Computed values

r2SCAN run on trirutile-type Bi2MgO6 finished: energy at which optical absorption first reaches 10 per micrometre = 2.149 eV, R(589 nm) = 20.23 %, refractive index at a wavelength of 589 nm = 2.547, extinction coefficient at 589 nm = 0.435, refractive index at a wavelength of 193 nm = 1.792, extinction coefficient at 193 nm = 0.692
r2SCAN+rVV10 run on silver gallium telluride Ag2GaTe3 (#44), (011) facet finished: surface energy γ = 0.28 J m-2
r2SCAN+rVV10 run on strontium calcium bismuth selenide Sr2Ca2Bi2Se (#139) finished: cell volume per atom = 35.3 Å³ per atom
r2SCAN run on LiBa2Ag4Al5 (Amm2) finished: mean Bader basin volume V_Bader of Li = 3.6 Å^3, mean Bader basin volume V_Bader of Ba = 28.8 Å^3, mean Bader basin volume V_Bader of Ag = 29.0 Å^3, mean Bader basin volume V_Bader of Al = 17.7 Å^3
r2SCAN run on scandium cobalt germanide Sc3Co2Ge4 (#12) finished: Co–Ge nearest-neighbor distance = 2.30 Å, Sc–Co nearest-neighbor distance = 2.71 Å, Sc–Ge nearest-neighbor distance = 2.81 Å
r2SCAN run on lanthanum silver molybdenum oxide LaAgMo2O8 (#164) finished: number of 4d electrons per silver atom in filled states = 9.9, centre of gravity of the occupied Ag 4d states with respect to the top of the valence band = -0.99 eV, number of 5d electrons per lanthanum atom in filled states = 1.0, centre of gravity of the occupied La 5d states with respect to the top of the valence band = -3.40 eV, number of 4f electrons per lanthanum atom in filled states = 0.2, centre of gravity of the occupied La 4f states with respect to the top of the valence band = -2.35 eV
PBEsol run on gold cadmium aluminum telluride AuCdAlTe3 (#8) (remark: without LO-TO splitting) finished: highest Γ-point phonon frequency = 317 cm-1
HSE06 with spin–orbit coupling run on FLaSe (#187), free carriers (electrons) finished: 300 K Seebeck coefficient when doped to 1e+18 carriers per cubic centimeter = -358 μV K⁻¹, 300 K Seebeck coefficient when doped to 1e+19 carriers per cubic centimeter = -173 μV K⁻¹, 300 K Seebeck coefficient when doped to 1e+20 carriers per cubic centimeter = -51 μV K⁻¹
r2SCAN+rVV10 run on orthorhombic Pd7Se4 (100) on a monoclinic hafnium trisulfide (001) substrate, lattice match 2 (remark: this method failed a lab check: work of separation) finished: interface separation energy = 0.790 J m-2
r2SCAN+rVV10 run on I41/amd TaBO4(110) on R-3c Al2O3(01-12) finished: interface separation energy = 0.816 J m-2, shortest interatomic distance across the interface = 1.81 Å, interfacial dipole energy = 1.48 eV
r2SCAN run on intermetallic HfPd2Zn3 (#99) finished: bare plasma frequency ωpl = 4.85 eV, Fermi-surface rms average of vF = 5.60 ×10⁵ m/s, figure of merit ρ0λ = 12.7 ×10⁻¹⁶ Ω m², ωp,min = 3.87 eV, maximum plasma frequency = 5.27 eV, resistivity scaling figure of merit ρλ for the best axis = 10.6 ×10⁻¹⁶ Ω m²
r2SCAN+rVV10 run on C14H10N2NiO4S4 (#2) finished: computed band gap Eg = 0.65 eV
r2SCAN+rVV10 run on rubidium lithium aluminum antimonide Rb2LiAlSb2 (#72) finished: cell volume per atom = 31.7 Å³ per atom
rVV10 run on MgGa2Te4 (R-3m) (remark: doubtful: differences from other cells or methods may come from unequal k-meshes, smearings or other settings; without LO-TO splitting) finished: highest Γ-point phonon frequency = 236 cm-1
r2SCAN run on intermetallic Y2Sc3 (#139) finished: principal component of the electric field gradient at the yttrium site = -2.08 ×10²¹ V/m², EFG asymmetry (Y) = 0.00
BLYP run on intermetallic Pd6CuAu2Zn3 (#65) finished: N(E) within ~0.4 eV of EF = 0.268 states/eV per atom